[B1WC] Cd1 S2 Sn1 in P-3m1: unit cell volume (Z = 1) = 88.18 Å³
[DFT (PBEsol)] Ca1 La2 O6 Ti1 in C2/m: volume of the unit cell = 267.0 Å³, number of atoms in the cell = 20, volume per atom = 13.35 Å³
[DFT (r2SCAN)] BaRuTe in P-6m2: cell volume V (Z = 1) = 87.15 Å³, volume per atom = 29.05 Å³
[DFT (PBEsol)] Cu2 In1 Sb2 in P-3m1: unit cell volume = 108.2 Å³, number of atoms in the cell = 5
[PET-OMat-S (machine-learned potential)] Cd3Hg3P4 in P-42m: unit cell volume = 253.2 Å³, number of formula units Z = 1
[HSE12] C1 Ge1 Si8 in R3m: unit cell volume (hexagonal axes, 30 atoms) = 548.1 Å³, volume per atom = 18.27 Å³
[DFT (r2SCAN)] Hg1 S3 Zn2 in Fdd2: cell volume V (96 atoms) = 2060 Å³
[r2SCAN+D4] ZrCl4 in Fdd2: conventional cell volume = 1046 Å³, number of atoms in the cell = 40, volume per atom = 26.16 Å³
[PET-OMat-S (machine-learned potential)] Fe1 Sc3 Sn1 in Pm-3m: unit cell volume (Z = 1) = 110.1 Å³, volume per atom = 22.02 Å³
[PBE+D3(BJ)] Ga1 In1 N2 in P-4m2: volume of the unit cell (4 atoms) = 54.81 Å³
[PET-MAD-S 1.6 (machine-learned potential)] wurtzite LiF: volume of the unit cell (4 atoms) = 39.52 Å³
[DFT (r2SCAN)] Be1 O3 Zn2 in Imm2: volume of the unit cell (Z = 2) = 118.8 Å³